Simulation summary

compound, symmetry, functional, remark, top optical phonon [cm-1]
Ag₂SbTe₂Se, "Cmc2₁, orthorhombic", r²SCAN, without LO-TO splitting, 215